Computed values

Compound & Space group & Functional & Remark & Result \\
\hline
Ba$_{3}$WP$_{4}$ & Pbca, #61 & DFT-HSE06 & - & computed smallest valence-to-conduction band separation at the same k-point 1.40 eV; computed band gap with SOC 1.39 eV; computed smallest direct gap including spin–orbit coupling (SOC) 1.39 eV \\
BaTe3 & P-421m & PBE0 & - & computed smallest valence-to-conduction band separation at the same k-point 2.24 eV; theoretical density 6.04 g/cc; decomposition energy (negative if stable) 10 meV/atom \\
C$_{18}$H$_{18}$N$_{4}$O$_{6}$ & P1, #1 & DFT-HSE06 & - & computed smallest valence-to-conduction band separation at the same k-point 2.50 eV; computed band gap with SOC 2.50 eV \\
ScAsO$_{4}$ & Cmcm, #63 & DFT-HSE06 & - & computed smallest valence-to-conduction band separation at the same k-point 5.19 eV; computed band gap with SOC 5.01 eV \\
Pb$_{2}$Te$_{3}$ & C2/c, #15 & DFT-HSE06 & - & computed smallest valence-to-conduction band separation at the same k-point 0.84 eV; computed band gap with SOC 0.41 eV; computed smallest direct gap including spin–orbit coupling (SOC) 0.47 eV \\
C$_{12}$H$_{33}$F$_{12}$N$_{6}$NaO$_{12}$Si$_{2}$ & P$\bar{1}$, #2 & DFT-HSE06 & - & computed smallest valence-to-conduction band separation at the same k-point 6.24 eV; computed band gap with SOC 6.24 eV \\
Ba$_{10}$Tb$_{20}$O$_{39}$(O$_{2}$) & Pm, #6 & DFT-HSE06 & 4f levels left out & computed smallest valence-to-conduction band separation at the same k-point 4.58 eV \\
SrPdO$_{3}$ & P6$_{3}$mc, #186 & DFT-r2SCAN & - & computed smallest valence-to-conduction band separation at the same k-point 2.08 eV \\
PbMnBr$_{6}$ & P$\bar{3}$1m, #162 & DFT-HSE06 & - & computed smallest valence-to-conduction band separation at the same k-point 0.90 eV; computed band gap with SOC 0.73 eV \\
K$_{3}$TlI$_{4}$ & I4/mmm, #139 & r2SCAN+rVV10 & - & computed smallest valence-to-conduction band separation at the same k-point 3.27 eV; computed band gap with SOC 2.69 eV \\
KYTeSe & R3m & DFT-HSE06 & - & computed smallest valence-to-conduction band separation at the same k-point 3.05 eV; computed band gap with SOC 1.82 eV; computed smallest direct gap including spin–orbit coupling (SOC) 2.94 eV \\
YS2 & P21/c & DFT-HSE06 & - & computed smallest valence-to-conduction band separation at the same k-point 1.99 eV; computed band gap with SOC 1.13 eV \\